Computed values

DFT (r2SCAN) predicts that ScTi$_2$Mo (P4/mmm) has a ΔE$_{hull}$ of 70 meV per atom, a cohesion energy of 4.75 eV atom⁻¹, a N(E$_F$) of 0.89 per eV per atom, a Sommerfeld parameter γ from the bare DOS at E$_F$ of 8.40 mJ/(mol K²) and a mass density of 5.31 g/cm³.
DFT (r2SCAN) predicts that ScZr$_2$PdCu$_2$Al$_3$ (Amm2) has a ΔE$_{hull}$ of 9 meV per atom, a cohesion energy of 4.84 eV atom⁻¹, a N(E$_F$) of 0.61 per eV per atom, a Sommerfeld parameter γ from the bare DOS at E$_F$ of 12.96 mJ/(mol K²) and a mass density of 5.91 g/cm³.
DFT (r2SCAN) predicts that Sc$_2$Ir$_2$Ga$_3$ (C2/m) has a ΔE$_{hull}$ of 35 meV per atom, a cohesion energy of 5.25 eV atom⁻¹, a N(E$_F$) of 0.46 per eV per atom, a Sommerfeld parameter γ from the bare DOS at E$_F$ of 7.56 mJ/(mol K²), a mass density of 9.56 g/cm³ and a formation energy E$_f$ calculated with spin–orbit coupling (SOC) of -0.837 eV atom⁻¹.
DFT (r2SCAN) gives MnAu$_2$Zn$_3$ (Cmmm) a ΔE$_{hull}$ of 25 meV per atom, a cohesion energy of 2.63 eV atom⁻¹, a N(E$_F$) of 0.28 per eV per atom, a Sommerfeld parameter γ from the bare DOS at E$_F$ of 4.02 mJ/(mol K²), a mass density of 11.75 g/cm³ and a formation energy E$_f$ calculated with spin–orbit coupling (SOC) of -0.223 eV atom⁻¹.
DFT (r2SCAN) gives CuInSn$_4$ (C2/c) a ΔE$_{hull}$ of 164 meV per atom, a cohesion energy of 3.08 eV atom⁻¹, a N(E$_F$) of 0.41 per eV per atom, a Sommerfeld parameter γ from the bare DOS at E$_F$ of 5.82 mJ/(mol K²), a mass density of 7.28 g/cm³ and a formation energy E$_f$ calculated with spin–orbit coupling (SOC) of 0.147 eV atom⁻¹.
DFT (r2SCAN) gives TiRhIrIn (F-43m) a ΔE$_{hull}$ of 70 meV per atom, a cohesion energy of 5.59 eV atom⁻¹, a N(E$_F$) of 0.51 per eV per atom, a Sommerfeld parameter γ from the bare DOS at E$_F$ of 4.84 mJ/(mol K²), a mass density of 12.11 g/cm³ and a formation energy E$_f$ calculated with spin–orbit coupling (SOC) of -0.670 eV atom⁻¹.
DFT (r2SCAN) gives Nb$_3$Fe (Pm-3n) a ΔE$_{hull}$ of 43 meV per atom, a cohesion energy of 5.96 eV atom⁻¹, a N(E$_F$) of 0.77 per eV per atom, a Sommerfeld parameter γ from the bare DOS at E$_F$ of 7.24 mJ/(mol K²) and a mass density of 8.37 g/cm³.
DFT (r2SCAN) gives Mg4CuGa (C2/c) a ΔE$_{hull}$ of 46 meV per atom, a cohesion energy of 2.35 eV atom⁻¹, a N(E$_F$) of 0.35 per eV per atom, a Sommerfeld parameter γ from the bare DOS at E$_F$ of 4.98 mJ/(mol K²) and a mass density of 3.31 g/cm³.
DFT (r2SCAN) predicts that Ti$_2$MnCo$_9$ (R3m) has a ΔE$_{hull}$ of 152 meV per atom, a cohesion energy of 4.64 eV atom⁻¹, a N(E$_F$) of 0.64 per eV per atom, a Sommerfeld parameter γ from the bare DOS at E$_F$ of 18.0 mJ/(mol K²) and a mass density of 8.06 g/cm³.
DFT (r2SCAN) gives Ta$_{11}$Al$_4$ (P2/m) a ΔE$_{hull}$ of 26 meV per atom, a cohesion energy of 7.01 eV atom⁻¹, a N(E$_F$) of 0.64 per eV per atom, a Sommerfeld parameter γ from the bare DOS at E$_F$ of 22.6 mJ/(mol K²), a mass density of 13.42 g/cm³ and a formation energy E$_f$ calculated with spin–orbit coupling (SOC) of -0.225 eV atom⁻¹.
DFT (r2SCAN) gives DyTl3 (Pm-3m) (remark: 4f levels left out) a ΔE$_{hull}$ of 0.0 meV per atom, a N(E$_F$) of 0.47 per eV per atom, a Sommerfeld parameter γ from the bare DOS at E$_F$ of 4.40 mJ/(mol K²), a mass density of 12.27 g/cm³ and a formation energy E$_f$ calculated with spin–orbit coupling (SOC) of -0.329 eV atom⁻¹. Experimentally, it has a formation enthalpy of -32.6 kcal/mol (AuCu3 type, 298 K, DTA).
DFT (r2SCAN) predicts that Sr$_2$IrGa$_6$ (P-3m1) has a ΔE$_{hull}$ of 98 meV per atom, a cohesion energy of 3.57 eV atom⁻¹, a N(E$_F$) of 0.32 per eV per atom, a Sommerfeld parameter γ from the bare DOS at E$_F$ of 6.75 mJ/(mol K²), a mass density of 7.18 g/cm³ and a formation energy E$_f$ calculated with spin–orbit coupling (SOC) of -0.481 eV atom⁻¹.
DFT (r2SCAN) predicts that PuTcB$_2$ (Pnma) has a ΔE$_{hull}$ of 0.0 meV per atom, a cohesion energy of 5.96 eV atom⁻¹, a N(E$_F$) of 0.45 per eV per atom, a Sommerfeld parameter γ from the bare DOS at E$_F$ of 4.28 mJ/(mol K²), a mass density of 11.93 g/cm³ and a formation energy E$_f$ calculated with spin–orbit coupling (SOC) of -0.521 eV atom⁻¹.
DFT (r2SCAN) gives MgPt$_3$B (R-3m) a ΔE$_{hull}$ of 24 meV per atom, a cohesion energy of 5.60 eV atom⁻¹, a N(E$_F$) of 0.19 per eV per atom, a Sommerfeld parameter γ from the bare DOS at E$_F$ of 2.20 mJ/(mol K²), a mass density of 14.08 g/cm³ and a formation energy E$_f$ calculated with spin–orbit coupling (SOC) of -0.575 eV atom⁻¹.
DFT (r2SCAN) gives Ba$_2$Au$_4$GaSn$_3$ (P-4m2) a ΔE$_{hull}$ of 4 meV per atom, a cohesion energy of 3.67 eV atom⁻¹, a N(E$_F$) of 0.44 per eV per atom, a Sommerfeld parameter γ from the bare DOS at E$_F$ of 10.4 mJ/(mol K²), a mass density of 9.67 g/cm³ and a formation energy E$_f$ calculated with spin–orbit coupling (SOC) of -0.643 eV atom⁻¹.
DFT (r2SCAN) predicts that Ba6Pt3Ag (P21/m) has a ΔE$_{hull}$ of 31 meV per atom, a cohesion energy of 3.86 eV atom⁻¹, a N(E$_F$) of 0.64 per eV per atom, a Sommerfeld parameter γ from the bare DOS at E$_F$ of 15.0 mJ/(mol K²), a mass density of 6.57 g/cm³ and a formation energy E$_f$ calculated with spin–orbit coupling (SOC) of -0.601 eV atom⁻¹.
r2SCAN+rVV10 gives In4Sn4Bi3 (P-1) a ΔE$_{hull}$ of 69 meV per atom, a cohesion energy of 2.87 eV atom⁻¹, a N(E$_F$) of 0.47 per eV per atom, a Sommerfeld parameter γ from the bare DOS at E$_F$ of 12.3 mJ/(mol K²), a mass density of 8.32 g/cm³ and a formation energy E$_f$ calculated with spin–orbit coupling (SOC) of 0.051 eV atom⁻¹.
DFT (r2SCAN) predicts that Fe4ZnAl (Cmcm) has a ΔE$_{hull}$ of 36 meV per atom, a cohesion energy of 4.05 eV atom⁻¹, a N(E$_F$) of 0.43 per eV per atom, a Sommerfeld parameter γ from the bare DOS at E$_F$ of 6.00 mJ/(mol K²) and a mass density of 7.09 g/cm³.
DFT (r2SCAN) gives ordered CuGeAs$_{1.5}$P$_{0.5}$ (C2) a ΔE$_{hull}$ of 50 meV per atom, a cohesion energy of 3.48 eV atom⁻¹, a N(E$_F$) of 0.50 per eV per atom, a Sommerfeld parameter γ from the bare DOS at E$_F$ of 4.72 mJ/(mol K²) and a mass density of 5.34 g/cm³.
r2SCAN+rVV10 gives La$_3$IrSb (Pnma) a ΔE$_{hull}$ of 0.0 meV per atom, a cohesion energy of 5.64 eV atom⁻¹, a N(E$_F$) of 0.81 per eV per atom, a Sommerfeld parameter γ from the bare DOS at E$_F$ of 9.55 mJ/(mol K²), a mass density of 7.99 g/cm³ and a formation energy E$_f$ calculated with spin–orbit coupling (SOC) of -1.019 eV atom⁻¹.
DFT (r2SCAN) gives Pd$_4$CuAg$_4$ (I4/mmm) a ΔE$_{hull}$ of 42 meV per atom, a cohesion energy of 3.57 eV atom⁻¹, a N(E$_F$) of 0.31 per eV per atom, a Sommerfeld parameter γ from the bare DOS at E$_F$ of 6.57 mJ/(mol K²) and a mass density of 10.93 g/cm³.
DFT (r2SCAN) predicts that Hf$_6$Sn$_2$B (P-62m) has a ΔE$_{hull}$ of 0.0 meV per atom, a cohesion energy of 6.11 eV atom⁻¹, a N(E$_F$) of 0.41 per eV per atom, a Sommerfeld parameter γ from the bare DOS at E$_F$ of 8.82 mJ/(mol K²), a mass density of 12.22 g/cm³ and a formation energy E$_f$ calculated with spin–orbit coupling (SOC) of -0.456 eV atom⁻¹.
DFT (r2SCAN) predicts that Ca2CuAl3 (P63/mmc) has a ΔE$_{hull}$ of 9 meV per atom, a cohesion energy of 3.47 eV atom⁻¹, a N(E$_F$) of 0.31 per eV per atom, a Sommerfeld parameter γ from the bare DOS at E$_F$ of 4.32 mJ/(mol K²) and a mass density of 3.12 g/cm³.
r2SCAN+rVV10 gives CuMo6Te6 (C2/m) a ΔE$_{hull}$ of 17 meV per atom, a cohesion energy of 4.46 eV atom⁻¹, a N(E$_F$) of 0.32 per eV per atom, a Sommerfeld parameter γ from the bare DOS at E$_F$ of 9.9 mJ/(mol K²), a mass density of 7.33 g/cm³ and a formation energy E$_f$ calculated with spin–orbit coupling (SOC) of -0.214 eV atom⁻¹.
DFT (r2SCAN) predicts that Sc$_6$Co$_5$Al$_7$ (P6$_3$/mcm) has a ΔE$_{hull}$ of 0.0 meV per atom, a cohesion energy of 4.56 eV atom⁻¹, a N(E$_F$) of 0.63 per eV per atom, a Sommerfeld parameter γ from the bare DOS at E$_F$ of 26.6 mJ/(mol K²) and a mass density of 4.47 g/cm³.
DFT (r2SCAN) gives ZrFe$_3$Zn$_9$ (C2/m) a ΔE$_{hull}$ of 76 meV per atom, a cohesion energy of 2.60 eV atom⁻¹, a N(E$_F$) of 0.39 per eV per atom, a Sommerfeld parameter γ from the bare DOS at E$_F$ of 12.0 mJ/(mol K²) and a mass density of 7.61 g/cm³.
DFT (r2SCAN) gives Mg3RhAg2 (P-3m1) a ΔE$_{hull}$ of 17 meV per atom, a cohesion energy of 3.03 eV atom⁻¹, a N(E$_F$) of 0.29 per eV per atom, a Sommerfeld parameter γ from the bare DOS at E$_F$ of 4.14 mJ/(mol K²) and a mass density of 6.48 g/cm³.
DFT (r2SCAN) gives La$_3$PtZn$_3$ (Imm2) a ΔE$_{hull}$ of 52 meV per atom, a cohesion energy of 3.71 eV atom⁻¹, a N(E$_F$) of 0.89 per eV per atom, a Sommerfeld parameter γ from the bare DOS at E$_F$ of 14.70 mJ/(mol K²), a mass density of 7.58 g/cm³ and a formation energy E$_f$ calculated with spin–orbit coupling (SOC) of -0.580 eV atom⁻¹.
DFT (r2SCAN) predicts that CaAlIrO$_6$ (P-31c) has a ΔE$_{hull}$ of 70 meV per atom, a cohesion energy of 5.27 eV atom⁻¹, a N(E$_F$) of 0.22 per eV per atom, a Sommerfeld parameter γ from the bare DOS at E$_F$ of 4.77 mJ/(mol K²), a mass density of 5.41 g/cm³ and a formation energy E$_f$ calculated with spin–orbit coupling (SOC) of -1.963 eV atom⁻¹.
DFT (r2SCAN) gives Fe6SiB2 (Immm) a ΔE$_{hull}$ of 73 meV per atom, a cohesion energy of 5.19 eV atom⁻¹, a N(E$_F$) of 0.62 per eV per atom, a Sommerfeld parameter γ from the bare DOS at E$_F$ of 13.05 mJ/(mol K²) and a mass density of 7.11 g/cm³.
DFT (r2SCAN) predicts that Ti3Al4C6 (R-3m) has a ΔE$_{hull}$ of 75 meV per atom, a cohesion energy of 6.20 eV atom⁻¹, a N(E$_F$) of 0.16 per eV per atom, a Sommerfeld parameter γ from the bare DOS at E$_F$ of 4.9 mJ/(mol K²) and a mass density of 3.83 g/cm³.
DFT (r2SCAN) predicts that Li$_8$Hg$_3$ (R-3m) has a ΔE$_{hull}$ of 4 meV per atom, a cohesion energy of 1.57 eV atom⁻¹, a N(E$_F$) of 0.36 per eV per atom, a Sommerfeld parameter γ from the bare DOS at E$_F$ of 9.5 mJ/(mol K²), a mass density of 5.77 g/cm³ and a formation energy E$_f$ calculated with spin–orbit coupling (SOC) of -0.329 eV atom⁻¹.